DFT results

According to DFT (r2SCAN), La2MgZn3 [P-3m1] has a DOS(EF) of 0.64 per eV per atom.

According to DFT (r2SCAN), SrPd4As2 [Cmmm] has a DOS(EF) of 0.40 per eV per atom.

According to DFT (r2SCAN), Y2Pd2Cu [C2/m] has a DOS(EF) of 0.51 per eV per atom.

At the DFT (r2SCAN) level, La2MgPt3Si4 [P-4m2] shows a DOS(EF) of 0.33 per eV per atom.

According to r2SCAN+rVV10, In4Se5S [C2/m] has a DOS(EF) of 0.008 per eV per atom.

At the DFT (r2SCAN) level, TiTaGaC [P-6m2] shows a DOS(EF) of 0.29 per eV per atom.

According to DFT (r2SCAN), L21 Fe2VGa has a DOS(EF) of 0.35 per eV per atom.

At the DFT (r2SCAN) level, MoFe2 Laves phase [P63/mmc] shows a DOS(EF) of 0.70 per eV per atom.

According to DFT (r2SCAN), BaRh2O6 [P-31m] has a DOS(EF) of 0.14 per eV per atom.

According to DFT (r2SCAN), BaSrPd4Sn2 [P-6m2] has a DOS(EF) of 0.56 per eV per atom.

According to DFT (r2SCAN), TbNiIn2 [Cmcm] has a DOS(EF) of 0.43 per eV per atom.

According to DFT (r2SCAN), ScHf3V8 [Cm] has a DOS(EF) of 1.15 per eV per atom.

At the DFT (r2SCAN) level, Zr4Ru2Rh [R-3m] shows a DOS(EF) of 0.47 per eV per atom.

According to DFT (r2SCAN), SrNiPt2Ga4 [R-3m] has a DOS(EF) of 0.31 per eV per atom.

At the DFT (r2SCAN) level, Li2CaLuF8 [I-4] shows a DOS(EF) of 0.78 per eV per atom.

At the DFT (r2SCAN) level, Nb13Au3 [Pmmm] shows a DOS(EF) of 1.03 per eV per atom.